First-principles data

Compound & Symmetry & Method & Result \\
\hline
tetragonal W$_5$Nb$_4$ & I4/mmm & HSE06 hybrid DFT & conventional cell volume 297.9 Å³; number of atoms in the cell 18 \\
trigonal TaSi$_2$C$_3$ & P3m1 & rev-vdW-DF2 & cell volume V 67.43 Å³; number of formula units Z 1; volume per atom 11.24 Å³ \\
SnGeTeSe & Pm & DFT-LDA & cell volume V 211.3 Å³; number of atoms in the cell 8; volume per atom 26.41 Å³ \\
orthorhombic Zn$_3$AlGa$_4$ & Imm2 & DFT (PBE) & cell volume V 295.5 Å³; number of formula units Z 2; volume per atom 18.47 Å³ \\
rhombohedral AlFe$_4$VSi$_2$ & R$\bar{3}$m & r2SCAN meta-GGA & cell volume V (hexagonal axes, 24 atoms) 256.3 Å³; volume per atom 10.68 Å³ \\
rhombohedral GaIn$_2$Li$_4$As & R$\bar{3}$m & MACE-MPA-0 (machine-learned potential) & volume of the conventional unit cell (hexagonal axes) 429.8 Å³; number of formula units Z 3 \\
rhombohedral HfZrCa$_2$O$_6$ & R3m & MACE-MPA-0 (machine-learned potential) & unit cell volume (hexagonal axes) 432.5 Å³; number of formula units Z 3; volume per atom 14.42 Å³ \\
tetragonal PtWNb$_6$ & I4/mmm & HSE06 hybrid DFT & unit cell volume 274.5 Å³; number of formula units Z 2 \\
monoclinic NiMgSi$_2$O$_6$ & P2$_1$/c & r2SCAN+U & unit-cell volume (40 atoms) 413.2 Å³; volume per atom 10.33 Å³ \\
orthorhombic OsW$_2$Ta$_3$ & Cmmm & r2SCAN meta-GGA & volume of the conventional unit cell (Z = 4) 396.0 Å³ \\
orthorhombic ordered IrGe$_{0.5}$Si$_{0.5}$ & Pmn2$_1$ & PW91 & conventional cell volume 122.9 Å³; number of atoms in the cell 8 \\
tetragonal RaTe$_3$ & P$\bar{4}$2$_1$m & r2SCAN+rVV10 & cell volume 296.2 Å³; number of atoms in the cell 8 \\
trigonal Y$_4$O$_4$NI & P$\bar{3}$m1 & r2SCAN+rVV10 & volume of the conventional unit cell (Z = 1) 167.1 Å³ \\
rhombohedral W$_3$Nb$_5$ & R32 & MS-B86bl & unit cell volume (hexagonal axes) 417.3 Å³; number of atoms in the cell 24; volume per atom 17.39 Å³ \\
trigonal AlIn$_2$N$_3$ & P$\bar{3}$m1 & r2SCAN+D3(BJ)-ATM & unit cell volume 66.44 Å³; number of atoms in the cell 6 \\
pyrite IrO$_2$ & - & SevenNet-0 (machine-learned potential) & cell volume 120.1 Å³; number of atoms in the cell 12; volume per atom 10.01 Å³ \\
tetragonal AgNaC$_2$ & P4/mmm & r2SCAN+rVV10 & unit cell volume 71.60 Å³; number of formula units Z 1 \\
orthorhombic TiZr$_2$N & Immm & r2SCAN meta-GGA & unit-cell volume 135.4 Å³; number of formula units Z 2; volume per atom 16.92 Å³ \\
triclinic VNbBe$_4$N$_6$ & P1 & r2SCAN meta-GGA & cell volume V 108.0 Å³; number of formula units Z 1 \\
cinnabar-type HgSe & P3221 & r2SCAN+D4 & cell volume (6 atoms) 160.4 Å³ \\
Ba4(O2)Br6 & Cmc21 & r2SCAN+rVV10 & unit cell volume 1545 Å³; number of atoms in the cell 48 \\
tetragonal Al$_4$NiRu & I4/mmm & DFT (PBEsol) & unit cell volume 190.2 Å³; number of formula units Z 2; volume per atom 15.85 Å³ \\
wurtzite CdTe & P63mc & TM & unit cell volume (4 atoms) 137.7 Å³; volume per atom 34.42 Å³ \\
orthorhombic Al$_4$PtNi$_3$ & Pmmm & r2SCAN meta-GGA & unit cell volume (Z = 1) 99.86 Å³ \\
cubic MnRh & Pm$\bar{3}$m & r2SCAN meta-GGA & cell volume (2 atoms) 27.61 Å³; volume per atom 13.80 Å³ \\
tetragonal CuSrAs & P4/nmm & DFT (PBEsol) & unit-cell volume 127.6 Å³; number of formula units Z 2 \\
orthorhombic Zn$_2$LaMg$_2$ & Fmmm & vdW-DF3-opt2 & volume of the unit cell 449.2 Å³; number of formula units Z 4 \\
orthorhombic Cd$_3$GeS$_3$Te & Amm2 & HSE06 hybrid DFT & cell volume (Z = 2) 423.4 Å³; volume per atom 26.46 Å³ \\
NaCl-type SrS & - & PET-OMAD-S (machine-learned potential) & unit cell volume 212.7 Å³; number of atoms in the cell 8; volume per atom 26.59 Å³ \\
orthorhombic AlPtCo$_5$W & Amm2 & EAM (force field) & volume of the conventional unit cell 202.8 Å³; number of formula units Z 2 \\
RbAlO2 & Fd-3m & r2SCAN meta-GGA & unit cell volume 521.9 Å³; number of atoms in the cell 32 \\
hexagonal NiMn$_4$Sb$_4$ & P6$_3$/mmc & r2SCAN meta-GGA & cell volume 353.9 Å³; number of atoms in the cell 18 \\